Simulation summary

| compound | symmetry | theory | remark | result |
|---|---|---|---|---|
| BaTe2 | Pnma | r2SCAN + SOC | The undoped crystal's own electrons and holes change the coefficient by 10 μV/K or more up to 10¹⁸ per cm³ at 600 K and up to 10¹⁹ at 900 K, and the second set's often at heavier doping and lower temperature too. Those values, of which some even have their sign reversed, hang on the gap, and on giving electrons and holes the same relaxation time. r2SCAN usually makes a gap too narrow. HSE06 gives these bands a gap of 0.76 eV | σ/τ at zero doping and T = 300 K 5.8e-05 ×10¹⁸ per Ω m s; σ/τ at zero doping and T = 600 K 0.041 ×10¹⁸ per Ω m s; σ/τ at zero doping and T = 900 K 0.41 ×10¹⁸ per Ω m s |
| AgCdGaTe3 | Cm | HSE06 + SOC | - | σ/τ at zero doping and T = 300 K 5.1e-06 ×10¹⁸ per Ω m s; σ/τ at zero doping and T = 600 K 0.0063 ×10¹⁸ per Ω m s; σ/τ at zero doping and T = 900 K 0.090 ×10¹⁸ per Ω m s |
| Cu4Mo5O17 | P-1 | r2SCAN + SOC | The undoped crystal's own electrons and holes change the coefficient by 10 μV/K or more up to 10¹⁸ per cm³ at 600 K and up to 10²⁰ at 900 K, and the second set's often at heavier doping and lower temperature too. Those values, of which some even have their sign reversed, hang on the gap, and on giving electrons and holes the same relaxation time. r2SCAN usually makes a gap too narrow. HSE06 gives these bands a gap of 1.66 eV; The holes are so heavy that they may hop rather than move in bands, which the calculation assumes | σ/τ at zero doping and T = 600 K 0.0011 ×10¹⁸ per Ω m s; σ/τ at zero doping and T = 900 K 0.022 ×10¹⁸ per Ω m s |
| SrGa2P2 | R-3m | HSE06 + SOC | - | σ/τ at zero doping and T = 300 K 4.5e-05 ×10¹⁸ per Ω m s; σ/τ at zero doping and T = 600 K 0.028 ×10¹⁸ per Ω m s; σ/τ at zero doping and T = 900 K 0.30 ×10¹⁸ per Ω m s |
| B20 RhSn | - | r2SCAN + SOC | The undoped crystal's own electrons and holes change the coefficient by 10 μV/K or more up to 10²¹ per cm³ at 300 K, up to 10²¹ at 600 K and up to 10²¹ at 900 K, and the second set's often at heavier doping and lower temperature too. Those values hang on the overlap, and on giving electrons and holes the same relaxation time. HSE06 gives these bands no gap | σ/τ at zero doping and T = 300 K 67 ×10¹⁸ per Ω m s; σ/τ at zero doping and T = 600 K 69 ×10¹⁸ per Ω m s; σ/τ at zero doping and T = 900 K 75 ×10¹⁸ per Ω m s |
| Be2Sn2AsP3 | C2 | r2SCAN + SOC | The undoped crystal's own electrons and holes change the coefficient by 10 μV/K or more up to 10¹⁸ per cm³ at 900 K, and the second set's often at heavier doping and lower temperature too. Those values hang on the gap, and on giving electrons and holes the same relaxation time. r2SCAN usually makes a gap too narrow. HSE06 gives these bands a gap of 1.44 eV | σ/τ at zero doping and T = 600 K 0.00022 ×10¹⁸ per Ω m s; σ/τ at zero doping and T = 900 K 0.013 ×10¹⁸ per Ω m s |
| LiSi2B | P42/nmc | HSE06 + SOC | - | σ/τ at zero doping and T = 900 K 0.00050 ×10¹⁸ per Ω m s |
| La5YN6 | C2/m | r2SCAN + SOC | The undoped crystal's own electrons and holes change the coefficient by 10 μV/K or more up to 10¹⁸ per cm³ at 300 K, up to 10²⁰ at 600 K and up to 10²⁰ at 900 K, and the second set's often at heavier doping and lower temperature too. Those values, of which some even have their sign reversed, hang on the gap, and on giving electrons and holes the same relaxation time. r2SCAN usually makes a gap too narrow. HSE06 gives these bands a gap of 0.74 eV | σ/τ at zero doping and T = 300 K 0.030 ×10¹⁸ per Ω m s; σ/τ at zero doping and T = 600 K 1.0 ×10¹⁸ per Ω m s; σ/τ at zero doping and T = 900 K 4.3 ×10¹⁸ per Ω m s |
| BiCuSnS4 | Imma | r2SCAN + SOC | The undoped crystal's own electrons and holes change the coefficient by 10 μV/K or more up to 10²⁰ per cm³ at 300 K, up to 10²⁰ at 600 K and up to 10²¹ at 900 K, and the second set's often at heavier doping and lower temperature too. Those values, of which some even have their sign reversed, hang on the overlap, and on giving electrons and holes the same relaxation time. r2SCAN can close a real gap. HSE06 gives these bands a gap of 0.29 eV | a-axis electrical conductivity per relaxation time σ/τ of the undoped material at 300 K 3.8 ×10¹⁸ per Ω m s; a-axis electrical conductivity per relaxation time σ/τ of the undoped material at 600 K 7.6 ×10¹⁸ per Ω m s; a-axis electrical conductivity per relaxation time σ/τ of the undoped material at 900 K 12 ×10¹⁸ per Ω m s; intrinsic σ/τ along b at 300 K 2.0 ×10¹⁸ per Ω m s; intrinsic σ/τ along b at 600 K 5.1 ×10¹⁸ per Ω m s; intrinsic σ/τ along b at 900 K 9.8 ×10¹⁸ per Ω m s |
| SrCaTeSe | R3m | r2SCAN + SOC | - | a-axis electrical conductivity per relaxation time σ/τ of the undoped material at 900 K 9.8e-05 ×10¹⁸ per Ω m s; intrinsic c-axis conductivity per unit relaxation time (σc/τ) at T = 900 K 7.7e-05 ×10¹⁸ per Ω m s |
| SrInAs | Pnma | HSE06 + SOC | - | σ/τ at zero doping and T = 300 K 32 ×10¹⁸ per Ω m s; σ/τ at zero doping and T = 600 K 35 ×10¹⁸ per Ω m s; σ/τ at zero doping and T = 900 K 41 ×10¹⁸ per Ω m s |
| HfSe3 | P21/m | r2SCAN + SOC | The undoped crystal's own electrons and holes change the coefficient by 10 μV/K or more up to 10¹⁹ per cm³ at 600 K and up to 10²⁰ at 900 K, and the second set's often at heavier doping and lower temperature too. Those values, of which some even have their sign reversed, hang on the gap, and on giving electrons and holes the same relaxation time. r2SCAN usually makes a gap too narrow. HSE06 gives these bands a gap of 0.79 eV | σ3/τ (undoped, 300 K) 0.00016 ×10¹⁸ per Ω m s; σ3/τ (undoped, 600 K) 0.019 ×10¹⁸ per Ω m s; σ3/τ (undoped, 900 K) 0.11 ×10¹⁸ per Ω m s |
| AgCd2GaS4 | I-42m | r2SCAN + SOC | - | σ/τ at zero doping and T = 900 K 0.0012 ×10¹⁸ per Ω m s |
| CdGeN2 | I-42d | r2SCAN + SOC | The undoped crystal's own electrons and holes change the coefficient by 10 μV/K or more up to 10¹⁸ per cm³ at 900 K, and the second set's often at heavier doping and lower temperature too. Those values hang on the gap, and on giving electrons and holes the same relaxation time. r2SCAN usually makes a gap too narrow. HSE06 gives these bands a gap of 2.03 eV | a-axis electrical conductivity per relaxation time σ/τ of the undoped material at 900 K 0.0068 ×10¹⁸ per Ω m s; intrinsic c-axis conductivity per unit relaxation time (σc/τ) at T = 900 K 0.0074 ×10¹⁸ per Ω m s |
| Sb2SeS2 | C2/m | r2SCAN + SOC | The undoped crystal's own electrons and holes change the coefficient by 10 μV/K or more up to 10¹⁸ per cm³ at 900 K, and the second set's often at heavier doping and lower temperature too. Those values hang on the gap, and on giving electrons and holes the same relaxation time. r2SCAN usually makes a gap too narrow. HSE06 gives these bands a gap of 1.36 eV | σ/τ in the direction of maximum conductivity at zero doping and T = 600 K 0.00037 ×10¹⁸ per Ω m s; σ/τ in the direction of maximum conductivity at zero doping and T = 900 K 0.023 ×10¹⁸ per Ω m s; intrinsic conductivity per relaxation time σ/τ at 600 K along the second most conductive axis 0.00027 ×10¹⁸ per Ω m s; intrinsic conductivity per relaxation time σ/τ at 900 K along the second most conductive axis 0.014 ×10¹⁸ per Ω m s; σ3/τ (undoped, 600 K) 0.00015 ×10¹⁸ per Ω m s; σ3/τ (undoped, 900 K) 0.0082 ×10¹⁸ per Ω m s |
| MgHgSi2As4 | I-4 | r2SCAN + SOC | The undoped crystal's own electrons and holes change the coefficient by 10 μV/K or more up to 10¹⁸ per cm³ at 900 K, and the second set's often at heavier doping and lower temperature too. Those values hang on the gap, and on giving electrons and holes the same relaxation time. r2SCAN usually makes a gap too narrow. HSE06 gives these bands a gap of 1.46 eV | σ/τ at zero doping and T = 600 K 9.8e-05 ×10¹⁸ per Ω m s; σ/τ at zero doping and T = 900 K 0.0081 ×10¹⁸ per Ω m s |
| ordered Hg0.25Zn0.75S | P-43m | r2SCAN + SOC | - | σ/τ at zero doping and T = 900 K 0.00018 ×10¹⁸ per Ω m s |
| Ag5VO4F2 | Amm2 | r2SCAN + SOC | The undoped crystal's own electrons and holes change the coefficient by 10 μV/K or more up to 10¹⁹ per cm³ at 900 K, and the second set's often at heavier doping and lower temperature too. Those values hang on the gap, and on giving electrons and holes the same relaxation time. r2SCAN usually makes a gap too narrow. HSE06 gives these bands a gap of 1.97 eV | σ/τ at zero doping and T = 600 K 0.00064 ×10¹⁸ per Ω m s; σ/τ at zero doping and T = 900 K 0.027 ×10¹⁸ per Ω m s |
| Li2PtH2 | Immm | r2SCAN + SOC | The undoped crystal's own electrons and holes change the coefficient by 10 μV/K or more up to 10²¹ per cm³ at 300 K, up to 10²¹ at 600 K and up to 10²¹ at 900 K, and the second set's often at heavier doping and lower temperature too. Those values hang on the overlap, and on giving electrons and holes the same relaxation time. r2SCAN can close a real gap. HSE06 gives these bands no gap | a-axis electrical conductivity per relaxation time σ/τ of the undoped material at 300 K 570 ×10¹⁸ per Ω m s; a-axis electrical conductivity per relaxation time σ/τ of the undoped material at 600 K 560 ×10¹⁸ per Ω m s; a-axis electrical conductivity per relaxation time σ/τ of the undoped material at 900 K 550 ×10¹⁸ per Ω m s; intrinsic σ/τ along b at 300 K 450 ×10¹⁸ per Ω m s; intrinsic σ/τ along b at 600 K 450 ×10¹⁸ per Ω m s; intrinsic σ/τ along b at 900 K 450 ×10¹⁸ per Ω m s |
| BaMgSi | Pnma | r2SCAN + SOC | The undoped crystal's own electrons and holes change the coefficient by 10 μV/K or more up to 10¹⁸ per cm³ at 300 K, up to 10¹⁹ at 600 K and up to 10²⁰ at 900 K, and the second set's often at heavier doping and lower temperature too. Those values hang on the gap, and on giving electrons and holes the same relaxation time. r2SCAN usually makes a gap too narrow. HSE06 gives these bands a gap of 0.37 eV | σ/τ at zero doping and T = 300 K 0.020 ×10¹⁸ per Ω m s; σ/τ at zero doping and T = 600 K 0.73 ×10¹⁸ per Ω m s; σ/τ at zero doping and T = 900 K 3.1 ×10¹⁸ per Ω m s |
| CuScSeS | C2/m | r2SCAN + SOC | The undoped crystal's own electrons and holes change the coefficient by 10 μV/K or more up to 10¹⁸ per cm³ at 900 K, and the second set's often at heavier doping and lower temperature too. Those values hang on the gap, and on giving electrons and holes the same relaxation time. r2SCAN usually makes a gap too narrow. HSE06 gives these bands a gap of 1.63 eV | σ/τ in the direction of maximum conductivity at zero doping and T = 600 K 0.00083 ×10¹⁸ per Ω m s; σ/τ in the direction of maximum conductivity at zero doping and T = 900 K 0.032 ×10¹⁸ per Ω m s; intrinsic conductivity per relaxation time σ/τ at 600 K along the second most conductive axis 0.00066 ×10¹⁸ per Ω m s; intrinsic conductivity per relaxation time σ/τ at 900 K along the second most conductive axis 0.028 ×10¹⁸ per Ω m s; σ3/τ (undoped, 600 K) 0.00032 ×10¹⁸ per Ω m s; σ3/τ (undoped, 900 K) 0.016 ×10¹⁸ per Ω m s |
| Pd2As | Cmc2_1 | r2SCAN + SOC | The undoped crystal's own electrons and holes change the coefficient by 10 μV/K or more up to 10²¹ per cm³ at 300 K, up to 10²¹ at 600 K and up to 10²¹ at 900 K, and the second set's often at heavier doping and lower temperature too. Those values, of which some even have their sign reversed, hang on the overlap, and on giving electrons and holes the same relaxation time. r2SCAN can close a real gap. HSE06 gives these bands no gap | a-axis electrical conductivity per relaxation time σ/τ of the undoped material at 300 K 170 ×10¹⁸ per Ω m s; a-axis electrical conductivity per relaxation time σ/τ of the undoped material at 600 K 170 ×10¹⁸ per Ω m s; a-axis electrical conductivity per relaxation time σ/τ of the undoped material at 900 K 180 ×10¹⁸ per Ω m s; intrinsic σ/τ along b at 300 K 170 ×10¹⁸ per Ω m s; intrinsic σ/τ along b at 600 K 170 ×10¹⁸ per Ω m s; intrinsic σ/τ along b at 900 K 170 ×10¹⁸ per Ω m s |
| AlB2-type ZrB2 | P6/mmm | r2SCAN + SOC | The undoped crystal's own electrons and holes change the coefficient by 10 μV/K or more up to 10²¹ per cm³ at 300 K, up to 10²¹ at 600 K and up to 10²¹ at 900 K, and the second set's often at heavier doping and lower temperature too. Those values, of which some even have their sign reversed, hang on the overlap, and on giving electrons and holes the same relaxation time. r2SCAN can close a real gap. HSE06 gives these bands no gap | σ/τ at zero doping and T = 300 K 410 ×10¹⁸ per Ω m s; σ/τ at zero doping and T = 600 K 410 ×10¹⁸ per Ω m s; σ/τ at zero doping and T = 900 K 410 ×10¹⁸ per Ω m s |
| rock salt HoN | - | r2SCAN + SOC | The undoped crystal's own electrons and holes change the coefficient by 10 μV/K or more up to 10¹⁹ per cm³ at 600 K and up to 10²⁰ at 900 K, and the second set's often at heavier doping and lower temperature too. Those values, of which some even have their sign reversed, hang on the gap, and on giving electrons and holes the same relaxation time. r2SCAN usually makes a gap too narrow. In the DFT code and without spin-orbit coupling, HSE06 gives these bands a gap of 0.89 eV | σ/τ at zero doping and T = 300 K 0.0016 ×10¹⁸ per Ω m s; σ/τ at zero doping and T = 600 K 0.19 ×10¹⁸ per Ω m s; σ/τ at zero doping and T = 900 K 1.3 ×10¹⁸ per Ω m s |